Ga3AlIn2As4Sb2 (space group P1) was studied in r²SCAN, where its unit cell volume equals 318.6 Å³ and its number of formula units Z equals 1.

FePTe (space group P21/c) was studied in MS0, where its unit cell volume (12 atoms) equals 196.6 Å³ and its volume per atom equals 16.38 Å³.